Within DFT-r2SCAN, Pt-substituted Cu4Al (8 of 16 Cu sites) (remark: it fails the test of stability) is found to have a volume change on forming from the elements of 0.147 %, a heat of formation of -0.472 eV/atom and an energy above competing phases of 0.091 eV/atom. TaNi in Pm-3m was studied in PBEsol+DMFT, where its electronic heat capacity coefficient γ equals 7.338 mJ/(mol K²). Within r²SCAN+rVV10, AuSnSe4 in C2/m is found to have an energy above hull of 69 meV/atom, a cohesive energy of 3.20 eV/atom, a states at Fermi level of 0.29 per eV per atom, an unenhanced Sommerfeld coefficient of 4.08 mJ/(mol K²), a density of 7.63 g/cm³ and a formation energy with spin-orbit coupling of -0.184 eV/atom. Zr6WGa2 in P-62m was studied in DFT-r2SCAN, where its energy above hull equals 117 meV/atom, its cohesive energy equals 5.57 eV/atom, its states at Fermi level equals 0.62 per eV per atom, its unenhanced Sommerfeld coefficient equals 13.14 mJ/(mol K²), its density equals 7.69 g/cm³ and its formation energy with spin-orbit coupling equals -0.255 eV/atom.